First-principles data

r²SCAN+rVV10 gives YI₂ [P3̄m1] a unit-cell volume of 107.2 Å³, a number of atoms in the cell of 3 and a volume per atom of 35.73 Å³.